Computed values

Sr₃AlHO₄ (space group #140), holes in the valence band
functional: HSE06+SOC
maximum power factor divided by relaxation time at 300 K with a Seebeck coefficient magnitude of at least 100 μV/K: 13 ×10¹⁰ W/(m K² s)

CuGaGeS4 (space group I-4), electrons
functional: HSE06+SOC
Seebeck coefficient S at T = 600 K and doping concentration 1e+18 cm⁻³: -560 uV/K
Seebeck coefficient S at T = 600 K and doping concentration 1e+19 cm⁻³: -365 uV/K
Seebeck coefficient S at T = 600 K and doping concentration 1e+20 cm⁻³: -191 uV/K
Seebeck coefficient S at T = 600 K and doping concentration 1e+21 cm⁻³: -84 uV/K

MnFe₃Co (space group #107)
functional: PBEsol
density of states within about 0.2 eV of the Fermi energy: 0.966 states/eV per atom
spin polarization near the Fermi level: 10.84 %
highest spin moment of any atom: 2.586 μ_B

Zr₄Fe₃Al₁₆ (space group #123)
functional: r2SCAN
average atomic basin volume of zirconium from Bader analysis: 16.1 Å^3
average atomic basin volume of iron from Bader analysis: 28.9 Å^3
average atomic basin volume of aluminum from Bader analysis: 13.9 Å^3